VMnAs2 [Pnnm] by r²SCAN -> elastic constant (C44) 49.4 GPa, elastic constant (C55) 94.3 GPa, elastic constant (C66) 80.4 GPa
Li2BaAs2 [I4/mmm] by r²SCAN -> r2SCAN gap without the coupling 0.36 eV
Rh2UO6 [P42/mnm] by r²SCAN -> mean on site force constant (Rh) 454 N/m, mean on site force constant (U) 530 N/m, mean on site force constant (O) 220 N/m
CeNi2As2 [I4/mmm] by r²SCAN -> states at the Fermi level 0.39 per eV per atom
Sc2NbC2 [R-3m] by r²SCAN -> absorption of a small sphere in water (400 to 700 nm) 19 μm²/μm³, absorption of a small sphere in water (700 to 1350 nm) 5.4 μm²/μm³
Fe5Ni6Sn [No. 12] by MACE-MPA-0 (machine-learned potential) -> bulk modulus 165 GPa
LaP5 [P21/m] by r²SCAN + SOC (remark: The undoped crystal's own electrons and holes change the coefficient by 10 μV/K or more up to 10¹⁸ per cm³ at 300 K, up to 10¹⁹ at 600 K and up to 10²⁰ at 900 K, and the second set's often at heavier doping and lower temperature too. Those values, of which some even have their sign reversed, hang on the gap, and on giving electrons and holes the same relaxation time. r2SCAN usually makes a gap too narrow. HSE06 gives these bands a gap of 0.61 eV) -> undoped Seebeck coefficient with scattering by density of states (300 K) 150 μV/K, undoped Seebeck coefficient with scattering by density of states (600 K) -16 μV/K, undoped Seebeck coefficient with scattering by density of states (900 K) -41 μV/K
CaLa3Te4 [Cmmm] by r²SCAN+rVV10 -> states at Fermi level with spin-orbit coupling 0.55 per eV per atom